First-principles data

vdW-DF-cx run on Nb3WSe8 in P63/mmc, (0001) surface finished: surface energy = 0.24 J/m^2
DFT-r2SCAN run on Sc3Te4 in C2/m, (110) surface, 7.8 Å film finished: surface energy = 0.61 J/m^2
DFT-HSE06 run on CoAs2O6 (10-11) in No. 162, 6.1 Å film (remark: not the ground state) finished: surface energy = 0.95 J/m^2
DFT-r2SCAN run on MoN2 (10-13) in No. 187 (remark: may be polar) finished: surface energy = 2.40 J/m^2